| compound | theory | remark | result |
|---|---|---|---|
| Pnna GeAsSe(001) on Pca21 ZrO2(100) | r²SCAN+rVV10 | - | ideal work of separation (W_sep) 0.48 J m-2; minimum interfacial distance 2.95 angstrom; interface dipole Δ -0.81 eV |
| CaWO4 (001) [I41/a] on Li3As (0001) [P63/mmc] | r²SCAN+rVV10 | - | ideal work of separation (W_sep) 0.667 J m-2; minimum interfacial distance 1.87 angstrom; interface dipole Δ 0.449 eV |
| La2BiO2 (101) [I4/mmm] on GaP (100) [F-43m] | r²SCAN+rVV10 | this method failed a lab check: work of separation | ideal work of separation (W_sep) 1.12 J m-2 |
| TeO3 (01-12) [R-3c] on MnF2 (100) [P42/mnm] | r²SCAN+rVV10 | - | ideal work of separation (W_sep) 1.46 J m-2; minimum interfacial distance 1.93 angstrom; interface dipole Δ 2.79 eV |
| ZnS (110) [F-43m] on Ga2AsP (100) [P-4m2] [zincblende (110)] | r²SCAN+rVV10 | - | ideal work of separation (W_sep) 1.62 J m-2; minimum interfacial distance 2.34 angstrom; interface dipole Δ -0.00464 eV |
| Ni (111) [Fm-3m] on BeSe (111)A [F-43m] | r²SCAN+rVV10 | this method failed a lab check: work of separation | ideal work of separation (W_sep) 1.47 J m-2 |
| Fm-3m Al(100) on P-4m2 CdZnTe2(001) [zincblende (100)] | r²SCAN+rVV10 | this method failed a lab check: work of separation | ideal work of separation (W_sep) 0.590 J m-2 |
| P63/mmc Ho(0001) on P63mc GaN(0001)B, fit 3 | r²SCAN+rVV10 | this method failed a lab check: work of separation | ideal work of separation (W_sep) 4.07 J m-2 |
| Fm-3m TiN(100) on P6/mmm AlB2(10-12) | r²SCAN+rVV10 | - | ideal work of separation (W_sep) 1.94 J m-2; minimum interfacial distance 1.53 angstrom; Φ(film) − Φ(substrate) -2.15 eV |
| ScPtSb (110) [F-43m] on InSb (110) [F-43m] | r²SCAN+rVV10 | - | ideal work of separation (W_sep) 1.66 J m-2; minimum interfacial distance 2.74 angstrom; interface dipole Δ 0.0921 eV |
| I-42d CuAlS2(110) on R-3c CaCO3(21-34) | r²SCAN+rVV10 | - | ideal work of separation (W_sep) 0.86 J m-2; minimum interfacial distance 1.82 angstrom; interface dipole Δ 1.99 eV |
| AlGaAs2 (112) [P-4m2] [zincblende (110)] on HgCdTe2 (100) [P-4m2] [zincblende (110)] | r²SCAN+rVV10 | - | ideal work of separation (W_sep) 0.50 J m-2; minimum interfacial distance 2.47 angstrom; interface dipole Δ 0.21 eV |
| MoN (10-10) [P63mc] on InGaN2 (100) [Pmc21] [wurtzite (11-20)] | r²SCAN+rVV10 | this method failed a lab check: work of separation | ideal work of separation (W_sep) 2.21 J m-2 |
| GaPO4 (01−12) (berlinite type)–Re (0001) interface | r²SCAN+rVV10 | this method failed a lab check: a work of adhesion's change between two substrates | separation work 1.54 J m-2; metal–substrate work of adhesion Wa (not exceeding 2σ_metal) 1.54 J m-2; contact angle θ 121 deg |
| LaTaO4 (001) [P21/c] on LaGaO3 (001) [Pnma], fit 4 | r²SCAN+rVV10 | - | ideal work of separation (W_sep) 1.64 J m-2; minimum interfacial distance 2.07 angstrom; interface dipole Δ -0.269 eV |
| Fm-3m Rh2P(110) on I-42m V3S(110) | r²SCAN+rVV10 | - | ideal work of separation (W_sep) 3.21 J m-2; minimum interfacial distance 2.24 angstrom; Φ(film) − Φ(substrate) 1.29 eV |
| Ti6O (10-10) [P-31c] on AlGaN2 (010) [Pmc21] [wurtzite (10-10)] | r²SCAN+rVV10 | this method failed a lab check: work of separation | ideal work of separation (W_sep) 3.47 J m-2 |
| MnAs (10-10) [P63/mmc] on LiGa (111) [Fd-3m] | r²SCAN+rVV10 | - | ideal work of separation (W_sep) 1.28 J m-2; minimum interfacial distance 2.48 angstrom; Φ(film) − Φ(substrate) 1.82 eV |
| AgI (110) [F-43m] on NaH (100) [Fm-3m] | r²SCAN+rVV10 | - | ideal work of separation (W_sep) 0.445 J m-2; minimum interfacial distance 1.74 angstrom; interface dipole Δ 2.07 eV |
| I41/amd Sn(100) on Pm-3m VTc(110) | r²SCAN+rVV10 | - | ideal work of separation (W_sep) 3.04 J m-2; minimum interfacial distance 2.72 angstrom; Φ(film) − Φ(substrate) -0.66 eV |
| Pm-3m ScRh3(111) on P63/mmc Re(0001) | r²SCAN+rVV10 | - | ideal work of separation (W_sep) 5.35 J m-2; minimum interfacial distance 2.62 angstrom; Φ(film) − Φ(substrate) -0.761 eV |
| MgSiAs2 (101) [I-42d] on KPrS2 (10-14) [R-3m] | r²SCAN+rVV10 | - | ideal work of separation (W_sep) 0.68 J m-2; minimum interfacial distance 2.32 angstrom; interface dipole Δ 1.48 eV |
| NbB (010) (CrB type)–Sr (001) interface | r²SCAN+rVV10 | - | separation work 1.40 J m-2; metal–substrate work of adhesion Wa (not exceeding 2σ_metal) 0.84 J m-2; contact angle θ 0 deg; interfacial distance 2.73 angstrom |
| BaWO4 (001) (scheelite type)–Cd (0001) interface | r²SCAN+rVV10 | this method failed a lab check: a work of adhesion's change between two substrates | separation work 0.38 J m-2; metal–substrate work of adhesion Wa (not exceeding 2σ_metal) 0.38 J m-2; contact angle θ 101 deg |